MgFeF5 [C2/c]
functional: DFT-HSE06
calculated minimum direct band gap: 5.04 eV

Mg3PtH6 [Cmc21]
functional: DFT-r2SCAN
heat of formation: -0.3 eV atom⁻¹